AM05 gives Hf3TiB4 (#65) a volume of the conventional unit cell (16 atoms) of 209.8 Å³ and a volume per atom of 13.11 Å³.